Calculated properties

According to r2SCAN+rVV10, Mg(OH)2 (magnesium hydroxide) (Cmc21) has a conventional cell volume of 152.8 Å³, a number of formula units Z of 4 and a volume per atom of 7.640 Å³.

According to GFN1-xTB (tight binding), GaIn2N3 (P-3m1) has a conventional cell volume (Z = 1) of 78.51 Å³.

According to r2SCAN+rVV10, NbNi2Si3 (P-4m2) has a conventional cell volume of 84.49 Å³ and a number of atoms in the cell of 6.

According to r2SCAN+U, Al3CuO6 (C2) has a conventional cell volume (40 atoms) of 350.0 Å³ and a volume per atom of 8.750 Å³.

According to r2SCAN+rVV10, K3N3Os (C2/c) has a conventional cell volume (Z = 4) of 700.6 Å³.

At the SevenNet-l3i5 (machine-learned potential) level, IrPdCo2Si2 (P4mm) shows a conventional cell volume of 75.49 Å³ and a number of formula units Z of 1.

According to r2SCAN, CsP3Si2 (C2/c) has a conventional cell volume (96 atoms) of 2364 Å³.

At the PBE level, Hf2O6PbSr (Pmm2) shows a conventional cell volume (10 atoms) of 145.4 Å³.

According to HSE06, RuSi2Y2 (P4/mbm) has a conventional cell volume of 189.5 Å³ and a number of atoms in the cell of 10.

According to PBE, CdZn3O4 (Cm) has a conventional cell volume of 215.8 Å³ and a number of formula units Z of 2.

At the PBEsol level, HfGeSiO6 (P2) shows a conventional cell volume of 162.5 Å³ and a number of atoms in the cell of 9.

At the r2SCAN level, Lu3Ir (Pnma) shows a conventional cell volume of 392.2 Å³ and a number of formula units Z of 4.

According to r2SCAN, In2SnTi (P-62m) has a conventional cell volume (12 atoms) of 270.5 Å³ and a volume per atom of 22.54 Å³.

According to PBE, HoCr6Al6 (Immm) has a conventional cell volume of 384.3 Å³, a number of formula units Z of 2 and a volume per atom of 14.78 Å³.

At the GFN1-xTB (tight binding) level, Si11Sn (R3) shows a conventional cell volume (hexagonal axes, Z = 3) of 814.3 Å³.

At the r2SCAN level, Cs2I6SnSr (P21/c) shows a conventional cell volume (40 atoms) of 1874 Å³.

At the PET-OMat-S (machine-learned potential) level, Au4Cu4In (I4/m) (remark: doubtful: it relaxed to a cell whose proportions differ from the given one's by over 8%) shows a conventional cell volume (Z = 2) of 286.3 Å³.

According to r2SCAN, AlAs3In3Sb (Pm) has a conventional cell volume (8 atoms) of 228.8 Å³ and a volume per atom of 28.60 Å³.

According to PBE, Ni3Ag3Sn2 (Pmm2) has a conventional cell volume of 129.7 Å³ and a number of atoms in the cell of 8.

According to r2SCAN+D3(BJ)+SOC, InPt2Zn (Cmcm) has a conventional cell volume (16 atoms) of 251.2 Å³.

According to PET-MAD-S 1.6 (machine-learned potential), hexagonal diamond tin (P63/mmc) has a conventional cell volume (4 atoms) of 142.1 Å³ and a volume per atom of 35.54 Å³.

At the r2SCAN+rVV10 level, MnSe (manganese selenide) (P63/mmc) shows a conventional cell volume (Z = 4) of 156.4 Å³ and a volume per atom of 19.55 Å³.

According to MACE-MPA-0 (machine-learned potential), BiLiO2 (R-3m) has a conventional cell volume (hexagonal axes) of 167.5 Å³ and a number of formula units Z of 3.

At the MACE-MPA-0 (machine-learned potential) level, AuO2Sb (P3m1) shows a conventional cell volume (Z = 1) of 69.32 Å³.

At the r2SCAN level, KC2N3 (potassium dicyanamide) (P-62m) shows a conventional cell volume (18 atoms) of 241.7 Å³.

According to WC, β-silicon carbide has a conventional cell volume of 84.17 Å³ and a number of formula units Z of 4.

According to PET-OMat-S (machine-learned potential), CoFe5Mn2 (R3m) has a conventional cell volume (hexagonal axes) of 249.7 Å³, a number of formula units Z of 3 and a volume per atom of 10.41 Å³.

At the r2SCAN level, CaGaO(BO3) (Ccc2) shows a conventional cell volume of 752.1 Å³ and a number of atoms in the cell of 56.

At the r2SCAN level, Mg5O15Ta4 (P1) shows a conventional cell volume (Z = 1) of 261.8 Å³.

According to r2SCAN+rVV10, La4PRhTe2 (P2/m) has a conventional cell volume (Z = 1) of 243.7 Å³ and a volume per atom of 30.46 Å³.

At the r2SCAN level, S4SeZn5 (I-4m2) shows a conventional cell volume of 403.6 Å³ and a number of formula units Z of 2.

At the vdW-DF3-opt2 level, BiCl6Tl (C2/m) shows a conventional cell volume of 451.8 Å³ and a number of atoms in the cell of 16.